Calculated properties

According to r2SCAN meta-GGA, AlGa2BP4 in R3m has a cell volume V (hexagonal axes, 24 atoms) of 436.7 Å³.
At the GGA-PBEsol level, Ir5RuMoNb in Pmm2 shows a volume of the conventional unit cell (8 atoms) of 114.7 Å³ and a volume per atom of 14.33 Å³.
At the MACE-MPA-0 (machine-learned potential) level, NbTaLi2O6 in C2/c shows a unit cell volume of 505.9 Å³, a number of formula units Z of 4 and a volume per atom of 12.65 Å³.
According to GGA-PBE, cubic boron monoarsenide in F-43m has a volume of the conventional unit cell (8 atoms) of 112.1 Å³.
At the HSEsol level, Ag15Ba16Sb15NH in Amm2 shows a cell volume V of 2906 Å³ and a number of formula units Z of 2.
At the r2SCAN meta-GGA level, Gd2Sb in I4/mmm shows a unit cell volume (Z = 4) of 351.0 Å³ and a volume per atom of 29.25 Å³.
At the r2SCAN meta-GGA level, Ca4IrGa3 in Pmm2 shows a unit-cell volume of 201.4 Å³, a number of atoms in the cell of 8 and a volume per atom of 25.18 Å³.
At the r2SCAN meta-GGA level, In2Ni9Y in P4/mbm shows a conventional cell volume of 321.4 Å³, a number of atoms in the cell of 24 and a volume per atom of 13.39 Å³.
At the GGA-PBEsol level, KAgTe in P-6m2 shows a unit cell volume of 94.42 Å³, a number of formula units Z of 1 and a volume per atom of 31.47 Å³.
At the r2SCAN meta-GGA level, Rb2Cd2O3 in P21/c shows a unit cell volume (Z = 2) of 271.7 Å³.
According to SevenNet-0 (machine-learned potential), Ba3TaHf2O9 in P4/mmm has a unit cell volume of 219.3 Å³ and a number of atoms in the cell of 15.
At the HSE06+D3 level, In2Se2BrI in Cm shows a unit cell volume of 416.9 Å³, a number of formula units Z of 2 and a volume per atom of 34.74 Å³.
At the RPBE level, filled skutterudite Ru4CeSb12 shows a unit cell volume (Z = 2) of 840.8 Å³ and a volume per atom of 24.73 Å³.
According to GFN1-xTB (tight binding), W4S3Se5 in P3m1 has a cell volume of 217.3 Å³ and a number of formula units Z of 1.
According to r2SCAN meta-GGA, Ti3MgN4 in R-3m has a cell volume (hexagonal axes) of 230.6 Å³ and a number of atoms in the cell of 24.
According to r2SCAN meta-GGA, Ti4Si3As5 in P-42m has a unit cell volume of 190.7 Å³ and a number of atoms in the cell of 12.
According to r2SCAN meta-GGA, YNa2SbO4 in P2/m has a volume of the conventional unit cell of 111.8 Å³, a number of atoms in the cell of 8 and a volume per atom of 13.97 Å³.
At the r2SCAN meta-GGA level, dilead silicate (Pb2SiO4) in I4/mmm shows a unit cell volume of 182.5 Å³ and a number of formula units Z of 2.
At the EAM (force field) level, AlPd2 in Pnma (remark: doubtful: it relaxed to a cell whose proportions differ from the given one's by over 8%) shows a unit-cell volume (12 atoms) of 184.0 Å³.
According to PET-OMat-S (machine-learned potential), CdMgSSe in Pmm2 has a cell volume V (4 atoms) of 105.7 Å³.
According to GGA-PBEsol, Mo5NbCN5 in Pm has a cell volume V of 120.7 Å³ and a number of formula units Z of 1.
At the r²SCAN+U level, RhMnO3 in P63/mmc shows a unit-cell volume (Z = 2) of 105.5 Å³.
At the SCAN level, CuPtIr in P3m1 shows a volume of the conventional unit cell of 39.99 Å³ and a number of formula units Z of 1.
At the PET-OMat-S (machine-learned potential) level, HfTa3Cr4 in P4/mmm shows a volume of the conventional unit cell of 122.7 Å³, a number of formula units Z of 1 and a volume per atom of 15.34 Å³.